Calculated properties

When MgZn2Se3 (No. 156) is calculated with HSE06, the calculated minimum direct band gap is 2.644 eV and the m_h* (harmonic average over directions) is 0.354 m_0.
We ran r2SCAN on NaPdTeO6 (No. 163) and found that its site-resolved magnetic moment (Pd) is 0.22 μB and its site-resolved magnetic moment (O) is 0.12 μB.